First-principles data

fluorite-type BaF$_2$, Ba self-interstitial / r2SCAN with HSE06 band edges (remark: further charges may be stable) / zero-phonon line for hole capture in charge state +1: 7.04 eV / d$_{FC}$ (hole capture, initial charge state +1): 0.66 eV / average vibrational quantum for hole capture by a center of charge +1: 35 meV / emission peak energy for radiative hole capture in charge state +1: 6.38 eV